crystal; space group; theory; magnetisation [T]; spin polarisation at Fermi level [%]
rhombohedral Co9MgLa2; R3m, rhombohedral; r2SCAN; 0.85; -63
cubic AgFe3N; Pm-3m, cubic; r2SCAN; 1.61; -79
trigonal Hg2RbFr3F9; P-3m1, trigonal; r2SCAN; 0.037; -100
hexagonal UFrSe2; P6_3/mmc, hexagonal; r²SCAN+rVV10; 0.25; 100